Simulation summary

WCr (space group Pm-3m, no. 221) was studied in r²SCAN, where its avg. Bader charge (W) equals -0.24 e and its avg. Bader charge (Cr) equals 0.24 e.
BaPdBiO6 (space group P312, no. 149) (lattice parameters set to BaPdSbO6 values) was studied in HSE06, where its lowest ω_opt(Γ) (< 0 if imaginary) equals -686.8 cm-1.
Fr2VCl5F (space group I4mm, no. 107) was studied in HSE06, where its maximum magnitude of the atomic-sphere moment μ(V) equals 0.76 μB.
Within r²SCAN+U, K3FeV2O8 (space group P-3m1, no. 164) is found to have an in-plane electron effective mass m*ab of 1.7 m0 and a c-axis electron effective mass of 12 m0.
PrRhZn (space group Pnma, no. 62) was studied in r²SCAN, where its elastic constant C11 equals 117 GPa, its elastic constant C12 equals 88.7 GPa, its elastic constant C13 equals 70.8 GPa, its elastic constant C22 equals 133 GPa, its elastic constant C23 equals 80.8 GPa and its elastic constant C33 equals 131 GPa.
Within r²SCAN, NbMo2Si6 (space group C222, no. 21) is found to have a lowest ω_opt(Γ) (< 0 if imaginary) of 182.1 cm-1.
Zn3SnSb3 (space group R-3, no. 148) was studied in r²SCAN+rVV10, where its unscreened free-carrier plasma energy ħω_p equals 3.26 eV, its minimum Drude plasma frequency over polarization directions equals 2.39 eV, its first (lowest) plasmon energy equals 14.15 eV, its solar absorptance of an opaque sample equals 42 %, its T_lum (film thickness 10 nm) equals 13 % and its spectral width of the indefinite-permittivity range equals 0.00 eV.
Within r²SCAN+rVV10 with HSE06 band edges, C on As's site in zinc-blende InAs (space group F-43m) (in the growth that favours it most) is found to have a defect formation energy at mid-gap of 2.67 eV.
Pd6AlSe2 (space group I4mm) was studied in r²SCAN, where its elastic constant C11 equals 157 GPa, its elastic constant C12 equals 105 GPa, its elastic constant C13 equals 95.5 GPa, its elastic constant C33 equals 163 GPa, its elastic constant C44 equals 23.9 GPa and its elastic constant C66 equals 56.1 GPa.
Ca2HfVO6 (space group P21/c, no. 14) was studied in r²SCAN+U, where its shear modulus μ equals 97.3 GPa, its modulus of elasticity in tension equals 248 GPa, its Poisson's ratio ν equals 0.27, its theoretical density equals 5.74 g/cc, its bulk modulus under hydrostatic loading equals 181 GPa and its AU equals 0.16.
Pd13Zn2 (space group P-1, no. 2) was studied in r²SCAN, where its magnetisation μ0M equals 0.13 T and its DOS spin polarization at EF equals -43 %.
Y5SiS5 (space group C2/m, no. 12) was studied in r²SCAN, where its bulk modulus equals 74 GPa.